r²SCAN gives half-Heusler MgNiSb a mean screening shift of Ni 2p3/2 of 0.05 eV.